[r²SCAN] MnRhGe (Pnma): unit cell volume = 178.7 Å³, number of formula units Z = 4, volume per atom = 14.89 Å³
[optB86b-vdW] cubic gallium arsenide: unit cell volume = 185.5 Å³, number of formula units Z = 4
[RPBE] La2Rh2Cd (P4/mbm): conventional cell volume (10 atoms) = 242.7 Å³
[GGA-PBEsol] RuNi2Ge6 (P-3m1): volume of the conventional unit cell (9 atoms) = 141.2 Å³, volume per atom = 15.69 Å³
[GGA-PBE] VCr (Pm-3m): conventional cell volume (Z = 1) = 24.84 Å³
[r2SCAN+D3(BJ)] ordered PtSe1.5Te0.5 (P3m1): unit-cell volume = 130.0 Å³, number of atoms in the cell = 6
[vdW-DF2] MoWTaTi (Pmmm): unit cell volume = 69.85 Å³, number of formula units Z = 1, volume per atom = 17.46 Å³
[EAM (force field)] B19 PdTi (Pmma): unit-cell volume = 66.58 Å³, number of atoms in the cell = 4
[PET-OMat-S (machine-learned potential)] Cu2FeCd3O6 (C2/m): unit-cell volume = 291.8 Å³, number of formula units Z = 2
[SevenNet-0+D3(BJ) (machine-learned potential)] Ti2N2O (Cmc2_1): cell volume (Z = 4) = 306.7 Å³, volume per atom = 15.34 Å³
[r²SCAN] Pt12FeMg3 (P4/mmm): unit cell volume (16 atoms) = 240.5 Å³, volume per atom = 15.03 Å³
[r²SCAN] InCu2BaSeS3 (Cm): cell volume V (Z = 2) = 369.0 Å³, volume per atom = 23.06 Å³
[HSEsol] KAg2SbS3 (P-1): unit cell volume (Z = 4) = 680.7 Å³
[r²SCAN] SnMg2S4 (I-42m): conventional cell volume (Z = 2) = 356.6 Å³
[LDA] Al2Co (Fm-3m): unit cell volume = 171.8 Å³, number of atoms in the cell = 12
[GGA-PBE] ordered Si2.5Ge1.5C (I-4m2): unit cell volume = 336.8 Å³, number of atoms in the cell = 20